monoclinic Ca₄PtCu (C2/c) by r2SCAN -> imaginary part of the interband dielectric function at 3 eV 3.4, imaginary part of the interband dielectric function at 5 eV 3.6
tetragonal LaCuSi₃ (I4mm) by r2SCAN -> imaginary part of the interband dielectric function at 3 eV 19, imaginary part of the interband dielectric function at 5 eV 7.6
orthorhombic TiCr₅ (Cmmm) by r2SCAN -> imaginary part of the interband dielectric function at 3 eV 21, imaginary part of the interband dielectric function at 5 eV 11
cubic CuAl₇ (Fm-3m) by r2SCAN -> imaginary part of the interband dielectric function at 0.5 eV 460, imaginary part of the interband dielectric function at 0.75 eV 132, imaginary part of the interband dielectric function at 1 eV 67, imaginary part of the interband dielectric function at 1.25 eV 38, imaginary part of the interband dielectric function at 1.5 eV 28, imaginary part of the interband dielectric function at 2 eV 31
Sr3Au4Sb4 (Immm) by r²SCAN+rVV10 -> imaginary part of the interband dielectric function at 3 eV 11, imaginary part of the interband dielectric function at 5 eV 7.1
tetragonal Tc₅Si₃ (I4/mcm) by r2SCAN -> imaginary part of the interband dielectric function at 3 eV 18, imaginary part of the interband dielectric function at 5 eV 12
YSc2SnC (P4/mmm) by r2SCAN -> imaginary part of the interband dielectric function at 0.5 eV 0.05, imaginary part of the interband dielectric function at 0.75 eV 2.2, imaginary part of the interband dielectric function at 1 eV 8.7, imaginary part of the interband dielectric function at 1.25 eV 18, imaginary part of the interband dielectric function at 1.5 eV 17, imaginary part of the interband dielectric function at 2 eV 16
rhombohedral Y₂NiRh₃ (R-3m) by r2SCAN -> imaginary part of the interband dielectric function at 3 eV 16, imaginary part of the interband dielectric function at 5 eV 8.3
La4YSc3Se8 (R-3m) by r2SCAN -> imaginary part of the interband dielectric function at 0.5 eV 38, imaginary part of the interband dielectric function at 0.75 eV 7.7, imaginary part of the interband dielectric function at 1 eV 3.7, imaginary part of the interband dielectric function at 1.25 eV 2.8, imaginary part of the interband dielectric function at 1.5 eV 2.5, imaginary part of the interband dielectric function at 2 eV 2.5
tetragonal Zr₃MoRh₂ (P4/mmm) by r2SCAN -> imaginary part of the interband dielectric function at 3 eV 15, imaginary part of the interband dielectric function at 5 eV 14
rhombohedral LaYMg₆ (R-3m) by r2SCAN -> imaginary part of the interband dielectric function at 0.5 eV 12, imaginary part of the interband dielectric function at 0.75 eV 19, imaginary part of the interband dielectric function at 1 eV 31, imaginary part of the interband dielectric function at 1.25 eV 32, imaginary part of the interband dielectric function at 1.5 eV 24, imaginary part of the interband dielectric function at 2 eV 23
hexagonal YbRhSn (P-62m) by r2SCAN -> imaginary part of the interband dielectric function at 0.5 eV 89, imaginary part of the interband dielectric function at 0.75 eV 66, imaginary part of the interband dielectric function at 1 eV 49, imaginary part of the interband dielectric function at 1.25 eV 30, imaginary part of the interband dielectric function at 1.5 eV 23, imaginary part of the interband dielectric function at 2 eV 15
cubic Ca₆Mg₂Ir (Fm-3m) by r2SCAN -> imaginary part of the interband dielectric function at 3 eV 3.6, imaginary part of the interband dielectric function at 5 eV 2.9
orthorhombic SrPtIn₄ (Cmcm) by r2SCAN -> imaginary part of the interband dielectric function at 0.5 eV 86, imaginary part of the interband dielectric function at 0.75 eV 49, imaginary part of the interband dielectric function at 1 eV 34, imaginary part of the interband dielectric function at 1.25 eV 34, imaginary part of the interband dielectric function at 1.5 eV 30, imaginary part of the interband dielectric function at 2 eV 20
cubic MgRhPdSb (F-43m) by r2SCAN -> imaginary part of the interband dielectric function at 3 eV 15, imaginary part of the interband dielectric function at 5 eV 5.3
RuTa3S6 (P6322) by r2SCAN -> imaginary part of the interband dielectric function at 0.5 eV 11, imaginary part of the interband dielectric function at 0.75 eV 9.3, imaginary part of the interband dielectric function at 1 eV 16, imaginary part of the interband dielectric function at 1.25 eV 16, imaginary part of the interband dielectric function at 1.5 eV 14, imaginary part of the interband dielectric function at 2 eV 9.0